Formula	Symmetry	System	Theory	Remark	Result	expt.
Ce3Nd4PmN8	R-3m	-	r2SCAN meta-GGA	-	mean Bader basin volume (Ce) 17.8 Å³; mean Bader basin volume (Nd) 17.9 Å³; mean Bader basin volume (Pm) 17.0 Å³; mean Bader basin volume (N) 15.6 Å³	-
a-SiO1.22N0.52/InGaAs2 gate stack	-	-	r²SCAN with hybrid band edges	a learned potential made the glass; this method failed its lab check	electron barrier 3.582 eV; hole barrier 2.473 eV	-
PdS2/WS2 heterobilayer	-	-	HSE06 with r²SCAN's spin-orbit shift	-	computed lower sheet's gap 2.044 eV; computed upper sheet's gap 2.214 eV	-
BaAg2(011) on an Ag(111) substrate	-	-	r²SCAN+rVV10	-	work of separation 1.46 J/m²; shortest distance across 2.74 Å; contact potential -2.20 eV	-
Ti3TaAl2C2	P3m1	-	r2SCAN meta-GGA	-	density 6.00 g/cm³; energy above competing phases 2 meV/atom; cohesive energy 6.32 eV/atom; states at Fermi level 0.34 per eV per atom	-
ZnTa2O6	P42/mnm	-	B3LYP	-	static permittivity 43.4	ZnTa2O6 (Pbcn): static permittivity 38 (ceramic, microwave frequency)
Al2CS	R-3m	temperature: 300	Boltzmann equation in the hybrid HSE06+D3	-	mean lattice thermal conductivity at 300 K by the Boltzmann equation in HSE06 72.81 W/(m K); lattice thermal conductivity in its worst direction at 300 K by the Boltzmann equation in HSE06 5.70 W/(m K); ratio of the best direction's lattice thermal conductivity to the worst's at 300 K by the Boltzmann equation in HSE06 18.66; mean width of the phonons, as a share of their frequency, at 300 K by the Boltzmann equation in HSE06 0.44 %; share of the lattice thermal conductivity that is tunnelling between modes at 300 K by the Boltzmann equation in HSE06 0.14 %	-
Ni3Ga2GeSi3(511) surface	Cmce	NM calculation	r2SCAN meta-GGA	-	surface energy 1.23 J/m2	-
TiVB4	Immm	-	r2SCAN meta-GGA	-	nearest neighbours (B–B) 1.73 Å; nearest neighbours (Ti–B) 2.33 Å; nearest neighbours (V–B) 2.33 Å	-
zircon-type hafnium(IV) silicate	-	Si_Hf–N_O complex	HSE06 hybrid DFT	N_O–Si_Hf(+5) may not be converged; N_O(+5) may not be converged; the host may rearrange around N_O(+5)	binding energy (positive if they attract) (N_O(+5) + Si_Hf(0) → N_O–Si_Hf(+5)) 3.34 eV	-
LiCa2HgF8	P-1	-	r2SCAN meta-GGA	-	nearest neighbours (Li–F) 1.98 Å; nearest neighbours (Hg–F) 2.07 Å; nearest neighbours (Ca–F) 2.23 Å	-
SbSe2	C2/m	-	r²SCAN+rVV10	-	energy of formation -0.22 eV/atom	-
CdMnSnS4	Imma	-	r2SCAN meta-GGA	-	energy of formation -0.74 eV/atom	-
K2CoF4 (potassium tetrafluorocobaltate(II))	C2/m	-	r²SCAN+U	-	elastic constant (C46) 0.0 GPa	-
SrCrO4 (strontium chromate(VI))	I4_1/a	Tm_Sr	r²SCAN with HSE06 band edges	further charges may be stable	unpaired electrons outside 4f shells (charge +1) 0.00; unpaired electrons outside 4f shells (charge 0) 1	-
CoPt2	I4_1/amd	-	r2SCAN meta-GGA	-	energy of formation -0.13 eV/atom	-
R-3m Y2C(0001) on P42/mnm TaO2(100)	-	-	r²SCAN+rVV10	-	work of separation 2.25 J/m²; shortest distance across 2.30 Å; contact potential -0.72 eV	-
Y4PdZn3	P4/mmm	-	r2SCAN meta-GGA	-	width of hyperbolic range 0.00 eV; mean interband ε2 from 800 to 2500 nm 28	-
GaSnO2Cl	P2_1/m	-	r²SCAN+rVV10	-	electron mass (along a) 0.70 m_e; electron mass (along b) 1.6 m_e; electron mass (normal to the ab plane) 4.6 m_e	-
Ti3Zn2In2	Cmmm	-	r2SCAN meta-GGA	-	elastic constant (C44) 51.7 GPa; elastic constant (C55) 80.7 GPa; elastic constant (C66) 81.4 GPa	-
Ba2(O2)F2(001) surface	C2/m	F-terminated, with Ba beneath	r2SCAN meta-GGA	-	outer atoms move out from slab middle (F) -0.09 Å	-
Rb3PS4 (rubidium tetrathiophosphate)	Pnma	-	r²SCAN+rVV10	-	energy above hull 0.0 meV/atom; cohesive energy 3.50 eV/atom; density 2.97 g/cm³	-
Cu2Ga2Te3Se	C2	-	HSE06+SOC	-	undoped Seebeck coefficient (best conducting, 600 K) -600 μV/K; undoped Seebeck coefficient (best conducting, 900 K) -371 μV/K; undoped Seebeck coefficient (second, 600 K) -559 μV/K; undoped Seebeck coefficient (second, 900 K) -342 μV/K; undoped Seebeck coefficient (third, 600 K) -486 μV/K; undoped Seebeck coefficient (third, 900 K) -254 μV/K	-
VCoSi(11-20) surface	R-3m	5.6 Å thick	r²SCAN+rVV10	-	computed band gap 0.00 eV	-